{"formula": "ZnMo6Se8 (rhombohedral, R-3, Z = 3, hexagonal axes)", "source": "experimental", "cell volume [Å³]": 907.2}